First-principles data

| crystal | symmetry | functional | highest linear electro-optical (Pockels) coefficient [pm/V] | (n³r)_max [pm/V] | largest n³r divided by the dielectric constant along the field [pm/V] |
|---|---|---|---|---|---|
| orthorhombic Ba4GeSiS8 | No. 26 | r2SCAN and r2SCAN+rVV10 | 0.75 | 7.81 | 0.59 |
| triclinic SeS2 | No. 1 | r2SCAN and r2SCAN+rVV10 | 7.69 | 86.1 | 15.6 |
| tetragonal MgZnTe2 | No. 122 | r2SCAN and r2SCAN+rVV10 | 3.06 | 47.4 | 5.47 |
| orthorhombic Ca2InAlS5 | No. 36 | r2SCAN meta-GGA | 2.60 | 33.6 | 1.93 |